Calculated properties

1. RaMnO2Br [Cmcm]: r2SCAN+U M_tot per f.u. 0.00 μB
2. TiNF (titanium nitride fluoride) [Pmmn]: r2SCAN+rVV10 magnetic moment 0.00 μB/formula unit